Simulation summary

At the r²SCAN level, V8NiPd (Cmmm) (remark: doubtful: the cell and its end members may not have kept one structure) shows a mixing energy relative to V4Pd and V4Ni in the I4/mmm structure of 15.83 meV per atom.